Task: estimate the DFT (r2SCAN) result for Fe2Pd6Cu (space group Fmmm).
Answer: Drude plasma frequency 5.55 eV, root-mean-square Fermi velocity 5.42 ×10⁵ m/s, λ × ρ0 11.8 ×10⁻¹⁶ Ω m², ħω_p,min 5.47 eV, ωp,max 5.59 eV and electrical resistivity times electron mean free path (ρ·λ) for transport along the best axis 10.6 ×10⁻¹⁶ Ω m²

Q: What does DFT (r2SCAN) give for cubic CuPt4Se8 (space group F-43m)?
A: The Drude plasma frequency is 2.65 eV, the root-mean-square Fermi velocity is 3.85 ×10⁵ m/s and the λ × ρ0 is 27.6 ×10⁻¹⁶ Ω m².

Q: What does DFT (r2SCAN) give for tetragonal FeCu5Al2 (space group P4/mmm)?
A: The Drude plasma frequency is 6.59 eV, the root-mean-square Fermi velocity is 7.75 ×10⁵ m/s, the λ × ρ0 is 10.3 ×10⁻¹⁶ Ω m², the ħω_p,min is 6.10 eV, the ωp,max is 6.82 eV and the electrical resistivity times electron mean free path (ρ·λ) for transport along the best axis is 9.16 ×10⁻¹⁶ Ω m².

Task: estimate the DFT (r2SCAN) result for NiAsS (space group P21/c).
Answer: Drude plasma frequency 2.31 eV, root-mean-square Fermi velocity 2.99 ×10⁵ m/s, λ × ρ0 29.8 ×10⁻¹⁶ Ω m², ħω_p,min 1.77 eV, ωp,max 2.70 eV and electrical resistivity times electron mean free path (ρ·λ) for transport along the best axis 22.6 ×10⁻¹⁶ Ω m²

Task: estimate the DFT (r2SCAN) result for tetragonal YPt2ZnAl (space group I-4m2).
Answer: Drude plasma frequency 5.66 eV, root-mean-square Fermi velocity 7.11 ×10⁵ m/s, λ × ρ0 11.2 ×10⁻¹⁶ Ω m², ħω_p,min 4.82 eV, ωp,max 6.03 eV and electrical resistivity times electron mean free path (ρ·λ) for transport along the best axis 9.72 ×10⁻¹⁶ Ω m²

Task: estimate the DFT (r2SCAN) result for tetragonal Sr2Ir4Sn3Sb (space group P-4m2).
Answer: Drude plasma frequency 3.41 eV, root-mean-square Fermi velocity 4.56 ×10⁵ m/s, λ × ρ0 20.5 ×10⁻¹⁶ Ω m², ħω_p,min 1.95 eV, ωp,max 3.95 eV and electrical resistivity times electron mean free path (ρ·λ) for transport along the best axis 15.6 ×10⁻¹⁶ Ω m²

Task: estimate the DFT (r2SCAN) result for monoclinic Y2Sc3Ir2 (space group C2/m).
Answer: Drude plasma frequency 2.14 eV, root-mean-square Fermi velocity 2.19 ×10⁵ m/s, λ × ρ0 25.4 ×10⁻¹⁶ Ω m², ħω_p,min 1.53 eV, ωp,max 2.51 eV and electrical resistivity times electron mean free path (ρ·λ) for transport along the best axis 18.0 ×10⁻¹⁶ Ω m²

Q: What does DFT (r2SCAN) give for Ni8Pt2Zn (space group C2/m)?
A: The Drude plasma frequency is 4.48 eV, the root-mean-square Fermi velocity is 3.19 ×10⁵ m/s, the λ × ρ0 is 11.0 ×10⁻¹⁶ Ω m², the ħω_p,min is 4.22 eV, the ωp,max is 4.64 eV and the electrical resistivity times electron mean free path (ρ·λ) for transport along the best axis is 9.41 ×10⁻¹⁶ Ω m².